At the PBEsol level, tetragonal TlInS2 [I4/mcm, tetragonal] shows a total magnetic moment per atom of 0.00 Bohr magnetons per atom.

At the r²SCAN level, orthorhombic TiIrO4 [Cmmm, orthorhombic] shows a total magnetic moment per atom of 0.00 Bohr magnetons per atom.

At the r²SCAN level, monoclinic Rb2K4O3 [C2/m, monoclinic] shows a total magnetic moment per atom of 0.00 Bohr magnetons per atom.

According to r²SCAN, monoclinic Sb2O3 [C2/c, monoclinic] has a total magnetic moment per atom of 0.00 Bohr magnetons per atom.

According to r²SCAN, cubic ThOsSe [F-43m, cubic] has a total magnetic moment per atom of 0.00 Bohr magnetons per atom.

At the r²SCAN level, orthorhombic InAlP2 [Pna2_1, orthorhombic] shows a total magnetic moment per atom of 0.00 Bohr magnetons per atom.

At the PBE level, hexagonal NbSb [P6_3/mmc, hexagonal] shows a total magnetic moment per atom of 0.00 Bohr magnetons per atom.

According to r2SCAN+rVV10, tetragonal TiSnF8 [P4/mmm, tetragonal] has a total magnetic moment per atom of 0.00 Bohr magnetons per atom.

According to r2SCAN+rVV10, rhombohedral Ca2BC2N2(CN) [R3m, rhombohedral] has a total magnetic moment per atom of 0.00 Bohr magnetons per atom.

At the r²SCAN level, triclinic Ba4CrCoAs4 [P-1, triclinic] shows a total magnetic moment per atom of 0.00 Bohr magnetons per atom.

According to PBE, tetragonal CsTl4F5 [P4/n, tetragonal] has a total magnetic moment per atom of 0.00 Bohr magnetons per atom.

According to r2SCAN+rVV10, tetragonal AlB5P6O24 [P-4, tetragonal] has a total magnetic moment per atom of 0.00 Bohr magnetons per atom.

According to r²SCAN, LiSrB3S6 [Cc] has a total magnetic moment per atom of 0.00 Bohr magnetons per atom.

According to r²SCAN, AcTh2O4N [R3m] has a total magnetic moment per atom of 0.00 Bohr magnetons per atom.

According to r2SCAN+rVV10, K3PdF5 [Pnma] has a total magnetic moment per atom of 0.00 Bohr magnetons per atom.

At the PBE level, monoclinic CoRh2Te4 [C2/m, monoclinic] shows a total magnetic moment per atom of 0.19 Bohr magnetons per atom.

According to r2SCAN+rVV10, gamma′-Fe3PdN has a total magnetic moment per atom of 1.75 Bohr magnetons per atom.

According to r²SCAN, trigonal Mg2PbP2 [P-3m1, trigonal] has a total magnetic moment per atom of 0.00 Bohr magnetons per atom.

At the r2SCAN+rVV10 level, tetragonal CsInSe2 [I-42d, tetragonal] shows a total magnetic moment per atom of 0.00 Bohr magnetons per atom.

At the r2SCAN+rVV10 level, trigonal LiTh4Sb2Te3 [P-3m1, trigonal] shows a total magnetic moment per atom of 0.00 Bohr magnetons per atom.

At the r2SCAN+rVV10 level, rhombohedral Lu2In3Sn3 [R-3m, rhombohedral] shows a total magnetic moment per atom of 0.00 Bohr magnetons per atom.

At the r²SCAN level, orthorhombic Y2GaSn3 [Amm2, orthorhombic] shows a total magnetic moment per atom of 0.00 Bohr magnetons per atom.

At the r²SCAN level, cubic AcIrS [P2_13, cubic] shows a total magnetic moment per atom of 0.00 Bohr magnetons per atom.

At the r2SCAN+rVV10 level, Sc2Cr4InGa [R-3m] shows a total magnetic moment per atom of 0.00 Bohr magnetons per atom.